DFT results

* NiSi₂ on a Ga₂AsP(001) substrate: r2SCAN interface energy 0.39 J/m²
* Ti₂AlC on a Ga₂AsSb(110) substrate: r2SCAN interface energy -0.17 J/m²
* Y3Si5 on ZnSe(001): r2SCAN interface energy -0.85 J/m²